Calculated properties

Crystal & Theory & Remark & Result \\
\hline
Co$_2$FeAl(111) [Fm$\bar{3}$m] deposited on Sm$_2$O$_2$S(0001) [P$\bar{3}$m1] & r2SCAN+rVV10 & this method failed a lab check: work of separation & work of separation 2.49 J/m^2 \\
Pnma Pt2Ge3(100) on Fm-3m TiC(100) & r2SCAN+rVV10 & - & work of separation 2.13 J/m^2; shortest nearest-neighbour distance across the interface 2.01 Å; Φ(Pt$_2$Ge$_3$) − Φ(TiC) 0.0195 eV \\
P-6m2 WN(10-10) on Im-3m W(100) & r2SCAN+rVV10 & - & work of separation 4.11 J/m^2; shortest nearest-neighbour distance across the interface 2.01 Å; Φ(WN) − Φ(W) 0.57 eV \\
Na$_2$HgO$_2$(001) [I4/mmm] deposited on Zn$_2$V$_2$O$_7$(110) [C2/m] & r2SCAN+rVV10 & - & work of separation 0.64 J/m^2; shortest nearest-neighbour distance across the interface 1.93 Å; interfacial dipole energy -1.70 eV \\
HgCdTe$_2$(001) [P$\bar{4}$m2] [zincblende (100)] deposited on ScAuSn(100) [F$\bar{4}$3m] & r2SCAN+rVV10 & - & work of separation 1.41 J/m^2; shortest nearest-neighbour distance across the interface 2.79 Å \\
CoSi$_2$(111) [Fm$\bar{3}$m] deposited on GaN(0001)A [P6$_3$mc] & r2SCAN+rVV10 & this method failed a lab check: work of separation & work of separation 3.07 J/m^2 \\
Ag(111) [Fm$\bar{3}$m] deposited on LaAlO$_3$(110) [Pm$\bar{3}$m] & r2SCAN+rVV10 & this method failed a lab check: work of separation & work of separation 0.834 J/m^2 \\
P-4m2 CdZnTe2(100) [zincblende (110)] on I-42d CuGaS2(110) & r2SCAN+rVV10 & - & work of separation 0.393 J/m^2; shortest nearest-neighbour distance across the interface 2.56 Å; interfacial dipole energy -0.539 eV \\
Al(001) on WSi2(101) (molybdenum disilicide structure) & r2SCAN+rVV10 & - & work of separation 2.42 J/m^2; min(W$_{sep}$, 2γ_metal) 2.39 J/m^2; contact angle θ 0 °; metal–substrate distance 1.66 Å \\
Ac$_2$O$_3$(0001) [P$\bar{3}$m1] deposited on InSiTe$_3$(0001) [P$\bar{3}$1m] & r2SCAN+rVV10 & - & work of separation 0.39 J/m^2; shortest nearest-neighbour distance across the interface 3.24 Å; interfacial dipole energy -0.03 eV \\
PdTe$_2$(0001) [P$\bar{3}$m1] deposited on BaAgSb(0001) [P6$_3$/mmc] & r2SCAN+rVV10 & this method failed a lab check: work of separation & work of separation 0.695 J/m^2 \\
Mn$_2$Au(001) [I4/mmm] deposited on CaTe(100) [Fm$\bar{3}$m] & r2SCAN+rVV10 & this method failed a lab check: work of separation & work of separation 0.938 J/m^2 \\
NiB(111) [Cmcm] deposited on YTaO$_4$(010) [P2/c] & r2SCAN+rVV10 & this method failed a lab check: work of separation & work of separation 0.73 J/m^2 \\
Sr$_3$SiO(010) [Pnma] deposited on Ba$_3$SiO$_5$(001) [I4/mcm] & r2SCAN+rVV10 & - & work of separation 2.39 J/m^2; shortest nearest-neighbour distance across the interface 2.49 Å; interfacial dipole energy 2.94 eV \\
In(101) [I4/mmm] deposited on K$_3$Sb(0001) [P6$_3$/mmc] & r2SCAN+rVV10 & this method failed a lab check: work of separation & work of separation 0.801 J/m^2 \\
Pt(111) [Fm$\bar{3}$m] deposited on As(0001) [R$\bar{3}$m], lattice match 2 & r2SCAN+rVV10 & - & work of separation 2.02 J/m^2; shortest nearest-neighbour distance across the interface 2.36 Å; Φ(Pt) − Φ(As) 1.43 eV \\
YGa$_2$(10$\bar{1}$1) [P6/mmm] deposited on FeSn$_2$(100) [I4/mcm] & r2SCAN+rVV10 & - & work of separation 2.18 J/m^2; shortest nearest-neighbour distance across the interface 2.40 Å; Φ(YGa$_2$) − Φ(FeSn$_2$) 0.18 eV \\
GaAs(110) [F$\bar{4}$3m] deposited on CdTe(110) [F$\bar{4}$3m] & r2SCAN+rVV10 & - & work of separation 0.401 J/m^2; shortest nearest-neighbour distance across the interface 2.54 Å; interfacial dipole energy 0.176 eV \\
R-3 CrI3(0001) on I41/amd ZrSiO4(100) & r2SCAN+rVV10 & - & work of separation 0.275 J/m^2; shortest nearest-neighbour distance across the interface 3.23 Å; interfacial dipole energy -0.0156 eV \\
SrBi$_2$O$_4$(100) [C2/m] deposited on ZnTe(110) [F$\bar{4}$3m] & r2SCAN+rVV10 & - & work of separation 0.322 J/m^2; shortest nearest-neighbour distance across the interface 2.05 Å; interfacial dipole energy -2.05 eV \\
CrB(010) [Cmcm] deposited on InGaP$_2$(100) [P$\bar{4}$m2] [zincblende (110)] & r2SCAN+rVV10 & this method failed a lab check: work of separation & work of separation 2.88 J/m^2 \\
Y$_3$TaO$_7$(100) [C222$_1$] deposited on GeSe(001) [Pnma] & r2SCAN+rVV10 & - & work of separation 0.98 J/m^2; shortest nearest-neighbour distance across the interface 1.89 Å; interfacial dipole energy -2.37 eV \\
Ba$_3$P$_{14}$(10$\bar{1}$) [P2$_1$/c] deposited on BaAgSb(10$\bar{1}$2) [P6$_3$/mmc] & r2SCAN+rVV10 & - & work of separation 0.51 J/m^2; shortest nearest-neighbour distance across the interface 2.52 Å; interfacial dipole energy -0.30 eV \\
BaAl$_2$O$_4$(0001) [P6$_3$22] deposited on BN(0001) [P6$_3$/mmc] & r2SCAN+rVV10 & - & work of separation 0.44 J/m^2; shortest nearest-neighbour distance across the interface 1.50 Å; interfacial dipole energy -1.62 eV \\
NbTe$_4$(100) [P4/mcc] deposited on Mg(10$\bar{1}$0) [P6$_3$/mmc] & r2SCAN+rVV10 & - & work of separation 1.24 J/m^2; shortest nearest-neighbour distance across the interface 2.79 Å; Φ(NbTe$_4$) − Φ(Mg) 1.22 eV \\
BAs(110) [F$\bar{4}$3m] deposited on AgTaF$_6$(102) [P4$_2$/mcm] & r2SCAN+rVV10 & - & work of separation 0.623 J/m^2; shortest nearest-neighbour distance across the interface 1.49 Å; interfacial dipole energy -0.325 eV \\
Fm-3m TiC(100) on Pm-3m Ca3PN(100), fit 2 & r2SCAN+rVV10 & this method failed a lab check: work of separation & work of separation 1.23 J/m^2 \\
LaInO$_3$(001) [Pnma] deposited on BiInO$_3$(010) [Pna2$_1$] & r2SCAN+rVV10 & - & work of separation 2.62 J/m^2; shortest nearest-neighbour distance across the interface 2.13 Å; interfacial dipole energy -0.731 eV \\
MgSe(100) [Fm$\bar{3}$m] deposited on Si$_3$N$_4$(10$\bar{1}$0) [P31c] & r2SCAN+rVV10 & - & work of separation 1.40 J/m^2; shortest nearest-neighbour distance across the interface 1.99 Å; interfacial dipole energy 0.467 eV \\
P63/mmc Co(0001) on P63mc InN(0001)A & r2SCAN+rVV10 & this method failed a lab check: work of separation & work of separation 3.06 J/m^2 \\
NiB(010) [Cmcm] deposited on Co(111) [Fm$\bar{3}$m] & r2SCAN+rVV10 & - & work of separation 3.54 J/m^2; shortest nearest-neighbour distance across the interface 2.02 Å; Φ(NiB) − Φ(Co) -0.0541 eV \\
CaAgP(10$\bar{1}$0) [P$\bar{6}$2m] deposited on GaAs(111)B [F$\bar{4}$3m] & r2SCAN+rVV10 & - & work of separation 1.80 J/m^2; shortest nearest-neighbour distance across the interface 2.35 Å \\